Formula  Symmetry  Functional  Unit cell volume (hexagonal axes) [Å³]  Number of atoms in the cell
TlCr2SbO6  R-3  r2SCAN+rVV10  463.8  30